DFT results

| Crystal | Symmetry | Method | Result |
|---|---|---|---|
| monoclinic AgRhF4 | P21/c | r2SCAN | electric field gradient Vzz at Ag 10.5 ×10²¹ V/m²; (Vxx − Vyy)/Vzz at the Ag site 0.62; electric field gradient Vzz at Rh -8.03 ×10²¹ V/m²; (Vxx − Vyy)/Vzz at the Rh site 0.14 |
| Mn2PdAu5 | Pbam | r2SCAN | electric field gradient Vzz at Mn -0.27 ×10²¹ V/m²; (Vxx − Vyy)/Vzz at the Mn site 0.31; abs(CQ) for Mn 2.15 MHz; highest zero-field quadrupole resonance frequency of the Mn nuclei 0.634 MHz; electric field gradient Vzz at Pd -3.39 ×10²¹ V/m²; (Vxx − Vyy)/Vzz at the Pd site 0.02 |
| hexagonal Mg10Ag3Au3 | P-62m | r2SCAN | electric field gradient Vzz at Ag -2.24 ×10²¹ V/m² |
| monoclinic Sc4Pd2In5 | P2/m | r2SCAN | electric field gradient Vzz at Pd 12.4 ×10²¹ V/m²; (Vxx − Vyy)/Vzz at the Pd site 0.30; abs(CQ) for Pd 197 MHz; highest zero-field quadrupole resonance frequency of the Pd nuclei 58.2 MHz |
| w-BAs | - | r2SCAN | electric field gradient Vzz at B 0.127 ×10²¹ V/m²; (Vxx − Vyy)/Vzz at the B site 0.00; abs(CQ) for B 0.125 MHz; highest zero-field quadrupole resonance frequency of the B nuclei 0.062 MHz; electric field gradient Vzz at As 1.29 ×10²¹ V/m²; (Vxx − Vyy)/Vzz at the As site 0.00 |
| trigonal BiCdInBr6 | P-31c | r2SCAN+rVV10 | electric field gradient Vzz at In -0.24 ×10²¹ V/m²; (Vxx − Vyy)/Vzz at the In site 0.00; abs(CQ) for In 4.50 MHz; highest zero-field quadrupole resonance frequency of the In nuclei 0.750 MHz; electric field gradient Vzz at Br -20.8 ×10²¹ V/m²; (Vxx − Vyy)/Vzz at the Br site 0.50 |
| Pd2Au2Sn | Imma | r2SCAN | electric field gradient Vzz at Pd -1.44 ×10²¹ V/m²; (Vxx − Vyy)/Vzz at the Pd site 0.71; abs(CQ) for Pd 23.0 MHz; highest zero-field quadrupole resonance frequency of the Pd nuclei 6.39 MHz; electric field gradient Vzz at Sn -9.12 ×10²¹ V/m²; (Vxx − Vyy)/Vzz at the Sn site 0.57 |
| Ba3SrCa2S6 | C2/m | r2SCAN+rVV10 | electric field gradient Vzz at Sr 2.30 ×10²¹ V/m²; (Vxx − Vyy)/Vzz at the Sr site 0.04; abs(CQ) for Sr 17.0 MHz; highest zero-field quadrupole resonance frequency of the Sr nuclei 2.83 MHz; electric field gradient Vzz at Ca 0.53 ×10²¹ V/m²; (Vxx − Vyy)/Vzz at the Ca site 0.07 |
| tetragonal Sc5Mg2Ag2Zn | P4/mbm | r2SCAN | electric field gradient Vzz at Mg 0.05 ×10²¹ V/m²; (Vxx − Vyy)/Vzz at the Mg site 0.12; abs(CQ) for Mg 0.231 MHz; highest zero-field quadrupole resonance frequency of the Mg nuclei 0.069 MHz; electric field gradient Vzz at Ag -5.39 ×10²¹ V/m²; (Vxx − Vyy)/Vzz at the Ag site 0.37 |
| tetragonal LaScB12 | P4/mmm | r2SCAN | electric field gradient Vzz at La 0.33 ×10²¹ V/m²; (Vxx − Vyy)/Vzz at the La site 0.00; abs(CQ) for La 1.63 MHz; highest zero-field quadrupole resonance frequency of the La nuclei 0.349 MHz; electric field gradient Vzz at Sc -0.31 ×10²¹ V/m²; (Vxx − Vyy)/Vzz at the Sc site 0.00 |
| monoclinic Ca2HfZrO6 | P21/c | r2SCAN | electric field gradient Vzz at Ca -2.54 ×10²¹ V/m²; (Vxx − Vyy)/Vzz at the Ca site 0.33; abs(CQ) for Ca 2.51 MHz; highest zero-field quadrupole resonance frequency of the Ca nuclei 0.531 MHz; electric field gradient Vzz at Hf 5.58 ×10²¹ V/m²; (Vxx − Vyy)/Vzz at the Hf site 0.53 |
| Cs2NaBP2 | C2/m | r2SCAN+rVV10 | electric field gradient Vzz at Na 0.73 ×10²¹ V/m²; (Vxx − Vyy)/Vzz at the Na site 0.47; abs(CQ) for Na 1.83 MHz; highest zero-field quadrupole resonance frequency of the Na nuclei 0.946 MHz |
| C26H18Br2Cl2CuN4O6S2 | P-1 | r2SCAN+rVV10 | electric field gradient Vzz at Cl 36.1 ×10²¹ V/m²; (Vxx − Vyy)/Vzz at the Cl site 0.07; abs(CQ) for Cl 71.3 MHz; highest zero-field quadrupole resonance frequency of the Cl nuclei 35.7 MHz |
| hexagonal BaSnSb | P-6m2 | r2SCAN+rVV10 | electric field gradient Vzz at Ba 1.17 ×10²¹ V/m²; (Vxx − Vyy)/Vzz at the Ba site 0.00; abs(CQ) for Ba 6.67 MHz; highest zero-field quadrupole resonance frequency of the Ba nuclei 3.33 MHz; electric field gradient Vzz at Sn -15.7 ×10²¹ V/m²; (Vxx − Vyy)/Vzz at the Sn site 0.00 |
| SrNiF4 | P21/c | r2SCAN+U | electric field gradient Vzz at Sr 6.44 ×10²¹ V/m²; (Vxx − Vyy)/Vzz at the Sr site 0.58; abs(CQ) for Sr 47.5 MHz; highest zero-field quadrupole resonance frequency of the Sr nuclei 7.69 MHz; electric field gradient Vzz at Ni 1.58 ×10²¹ V/m²; (Vxx − Vyy)/Vzz at the Ni site 0.20 |
| orthorhombic MgIr2B2 | Fddd | r2SCAN | electric field gradient Vzz at Mg -1.40 ×10²¹ V/m²; (Vxx − Vyy)/Vzz at the Mg site 0.87; abs(CQ) for Mg 6.73 MHz; highest zero-field quadrupole resonance frequency of the Mg nuclei 1.82 MHz; electric field gradient Vzz at B 1.81 ×10²¹ V/m²; (Vxx − Vyy)/Vzz at the B site 0.86 |
| trigonal Sm2O2(CN2) | P-3m1 | r2SCAN | electric field gradient Vzz at C -4.17 ×10²¹ V/m²; (Vxx − Vyy)/Vzz at the C site 0.00; electric field gradient Vzz at O -0.56 ×10²¹ V/m²; (Vxx − Vyy)/Vzz at the O site 0.00; abs(CQ) for O 0.348 MHz; highest zero-field quadrupole resonance frequency of the O nuclei 0.104 MHz |
| monoclinic Ti4Ni2Zn5 | P2/m | r2SCAN | electric field gradient Vzz at Ni 3.13 ×10²¹ V/m²; (Vxx − Vyy)/Vzz at the Ni site 0.77; abs(CQ) for Ni 12.3 MHz; highest zero-field quadrupole resonance frequency of the Ni nuclei 6.72 MHz |
| cubic AcPd4Cd | F-43m | r2SCAN | electric field gradient Vzz at Ac 0.00 ×10²¹ V/m²; electric field gradient Vzz at Pd -8.85 ×10²¹ V/m²; (Vxx − Vyy)/Vzz at the Pd site 0.00; abs(CQ) for Pd 141 MHz; highest zero-field quadrupole resonance frequency of the Pd nuclei 42.4 MHz; electric field gradient Vzz at Cd 0.00 ×10²¹ V/m² |
| tetragonal Ba2CuGa3Sn4 | P-4m2 | r2SCAN | electric field gradient Vzz at Ba -2.27 ×10²¹ V/m²; (Vxx − Vyy)/Vzz at the Ba site 0.32; abs(CQ) for Ba 13.0 MHz; highest zero-field quadrupole resonance frequency of the Ba nuclei 6.60 MHz; electric field gradient Vzz at Cu -1.32 ×10²¹ V/m²; (Vxx − Vyy)/Vzz at the Cu site 0.00 |
| rhombohedral Ba3YRhO6 | R-3c | r2SCAN | electric field gradient Vzz at Rh 2.70 ×10²¹ V/m²; (Vxx − Vyy)/Vzz at the Rh site 0.00; electric field gradient Vzz at O 8.20 ×10²¹ V/m²; (Vxx − Vyy)/Vzz at the O site 0.08; abs(CQ) for O 5.08 MHz; highest zero-field quadrupole resonance frequency of the O nuclei 1.52 MHz |
| hexagonal SrAgSb | P-62m | r2SCAN+rVV10 | electric field gradient Vzz at Sr 3.23 ×10²¹ V/m²; (Vxx − Vyy)/Vzz at the Sr site 0.13; abs(CQ) for Sr 23.8 MHz; highest zero-field quadrupole resonance frequency of the Sr nuclei 3.96 MHz; electric field gradient Vzz at Ag 1.82 ×10²¹ V/m² |
| orthorhombic Sc4ZrSb5 | Immm | r2SCAN+rVV10 | electric field gradient Vzz at Zr -1.43 ×10²¹ V/m²; (Vxx − Vyy)/Vzz at the Zr site 0.23; abs(CQ) for Zr 6.07 MHz; highest zero-field quadrupole resonance frequency of the Zr nuclei 1.80 MHz |
| monoclinic AgAsOF4 | P21/c | r2SCAN | electric field gradient Vzz at Ag -4.30 ×10²¹ V/m²; (Vxx − Vyy)/Vzz at the Ag site 0.76; electric field gradient Vzz at As 5.99 ×10²¹ V/m²; (Vxx − Vyy)/Vzz at the As site 0.47; abs(CQ) for As 45.0 MHz; highest zero-field quadrupole resonance frequency of the As nuclei 23.3 MHz |
| cubic CuCl | Pa-3 | r2SCAN | electric field gradient Vzz at Cu 5.06 ×10²¹ V/m²; (Vxx − Vyy)/Vzz at the Cu site 0.00; abs(CQ) for Cu 26.9 MHz; highest zero-field quadrupole resonance frequency of the Cu nuclei 13.4 MHz; electric field gradient Vzz at Cl -7.28 ×10²¹ V/m²; (Vxx − Vyy)/Vzz at the Cl site 0.00 |
| TlIO4 | I41/a | r2SCAN | electric field gradient Vzz at Tl -0.82 ×10²¹ V/m²; (Vxx − Vyy)/Vzz at the Tl site 0.00; electric field gradient Vzz at I 0.24 ×10²¹ V/m²; (Vxx − Vyy)/Vzz at the I site 0.00; abs(CQ) for I 3.97 MHz; highest zero-field quadrupole resonance frequency of the I nuclei 1.19 MHz |
| hexagonal HfCo2Ga3 | P6/mmm | r2SCAN | electric field gradient Vzz at Hf 26.1 ×10²¹ V/m²; (Vxx − Vyy)/Vzz at the Hf site 0.05; abs(CQ) for Hf 2131 MHz; highest zero-field quadrupole resonance frequency of the Hf nuclei 456 MHz; electric field gradient Vzz at Co 3.01 ×10²¹ V/m²; (Vxx − Vyy)/Vzz at the Co site 0.12 |
| monoclinic Tl3LaSc2Te6 | C2/m | r2SCAN+rVV10 | electric field gradient Vzz at La 2.15 ×10²¹ V/m²; (Vxx − Vyy)/Vzz at the La site 0.80; abs(CQ) for La 10.7 MHz; highest zero-field quadrupole resonance frequency of the La nuclei 2.14 MHz; electric field gradient Vzz at Sc -0.41 ×10²¹ V/m²; (Vxx − Vyy)/Vzz at the Sc site 0.98 |
| HgCdCl4 | C2/m | r2SCAN+rVV10 | electric field gradient Vzz at Cd 1.76 ×10²¹ V/m²; (Vxx − Vyy)/Vzz at the Cd site 0.45 |
| triclinic C12H24Cl2N4NiO18Sr2 | P-1 | r2SCAN+U+rVV10 | electric field gradient Vzz at Sr -1.38 ×10²¹ V/m²; (Vxx − Vyy)/Vzz at the Sr site 0.84; abs(CQ) for Sr 10.2 MHz; highest zero-field quadrupole resonance frequency of the Sr nuclei 1.60 MHz; electric field gradient Vzz at Ni -3.98 ×10²¹ V/m²; (Vxx − Vyy)/Vzz at the Ni site 0.55 |
| triclinic C4H14F2N2O10P2U2 | P-1 | r2SCAN+rVV10 | electric field gradient Vzz at P -1.94 ×10²¹ V/m²; (Vxx − Vyy)/Vzz at the P site 0.42; electric field gradient Vzz at F 3.08 ×10²¹ V/m²; (Vxx − Vyy)/Vzz at the F site 0.68 |
| rhombohedral Hf2Zn2C | R-3m | r2SCAN | electric field gradient Vzz at Hf 10.6 ×10²¹ V/m²; (Vxx − Vyy)/Vzz at the Hf site 0.00; abs(CQ) for Hf 862 MHz; highest zero-field quadrupole resonance frequency of the Hf nuclei 185 MHz; electric field gradient Vzz at Zn -4.97 ×10²¹ V/m²; (Vxx − Vyy)/Vzz at the Zn site 0.00 |